Q: What does r2SCAN meta-GGA give for F10Ra4Rb (I4/mmm)?
A: The theoretical full band gap of the gapped spin channel is 6.92 eV.

Task: estimate the r2SCAN meta-GGA result for Th3P4-type As4U3.
Answer: theoretical full band gap of the gapped spin channel 0.83 eV

Task: estimate the r2SCAN meta-GGA result for AcCs2F12Zn3 (R-3m).
Answer: theoretical full band gap of the gapped spin channel 6.16 eV

Q: What does r2SCAN meta-GGA give for Be2F8K3 (R-3m)?
A: The theoretical full band gap of the gapped spin channel is 8.79 eV.

Task: estimate the r2SCAN meta-GGA result for O10Pa4Sr (I4/mmm).
Answer: theoretical full band gap of the gapped spin channel 2.89 eV

Q: What does r2SCAN meta-GGA give for CuIn4MnS8 (R3m)?
A: The theoretical full band gap of the gapped spin channel is 1.05 eV.